tetragonal CsPd$_5$BiS$_2$ (I4mm, No. 107)
functional: r²SCAN+rVV10
unit cell volume (Z = 2): 366.3 Å³

tetragonal HfTaC$_2$ (P4/nmm, No. 129)
functional: SevenNet-l3i5 (machine-learned potential)
unit cell volume (Z = 2): 95.40 Å³